DFT results

Task: estimate the r2SCAN result for CaZr2F10 in C2/c.
Answer: C46 -3.1 GPa

Q: What does r2SCAN+U give for B₂BiMnO₆ in P1̄, no. 2?
A: The C11 is 325 GPa, the C12 is 121 GPa, the C13 is 107 GPa, the C22 is 253 GPa, the C23 is 101 GPa and the C33 is 164 GPa.

Q: What does r2SCAN+U give for Ca₂CrO₇V in Cm, no. 8?
A: The C46 is 16.3 GPa.

Q: What does r2SCAN+U+rVV10 give for Br₂H₆N₂Ni in C2/m, no. 12?
A: The C44 is 14.9 GPa, the C55 is 13.1 GPa, the C66 is 14.9 GPa, the C15 is 3.3 GPa, the C25 is 3.5 GPa and the C35 is 2.1 GPa.

Q: What does r2SCAN+U give for Rb2UBr6 in P21/c?
A: The C11 is 12.0 GPa, the C12 is 6.3 GPa, the C13 is 7.4 GPa, the C22 is 6.6 GPa, the C23 is 7.0 GPa and the C33 is 13.4 GPa.

Q: What does r2SCAN give for Hf2GaGe in P21/m?
A: The C46 is 33.3 GPa.

Q: What does r2SCAN give for Ca₂F₈MgSr in P2/m, no. 10?
A: The C46 is 4.1 GPa.

Task: estimate the r2SCAN result for Zr2CoPt in Amm2.
Answer: C44 22.3 GPa, C55 62.9 GPa and C66 78.7 GPa

Q: What does r2SCAN+rVV10 give for As₄Cd₂GeSi in I4̄, no. 82?
A: The C16 is 0.4 GPa.

Task: estimate the r2SCAN result for SrAg5Zn2 in Immm.
Answer: C44 10.2 GPa, C55 30.4 GPa and C66 19.2 GPa

Task: estimate the r2SCAN+rVV10 result for ZrTiTe3 in P21/m.
Answer: C46 8.8 GPa

Q: What does r2SCAN give for AlIr₂Ni₂Ti₂Zn in P4̄m2, no. 115?
A: The C11 is 261 GPa, the C12 is 168 GPa, the C13 is 196 GPa, the C33 is 254 GPa, the C44 is 118 GPa and the C66 is 129 GPa.

Q: What does r2SCAN+rVV10 give for NbS3 in P21/c?
A: The C46 is 0.2 GPa.

Q: What does r2SCAN give for CaZnSiO₄·H₂O in Cc, no. 9?
A: The C46 is -2.2 GPa.

Q: What does r2SCAN+U give for AlO₈TiW₂ in P1̄, no. 2?
A: The C11 is 381 GPa, the C12 is 149 GPa, the C13 is 175 GPa, the C22 is 376 GPa, the C23 is 188 GPa and the C33 is 318 GPa.

Task: estimate the r2SCAN result for InRh₃Se₂Sn in R3̄m, no. 166.
Answer: C11 188 GPa, C12 74.1 GPa, C13 69.4 GPa, C33 192 GPa, C44 51.9 GPa and C14 -12.5 GPa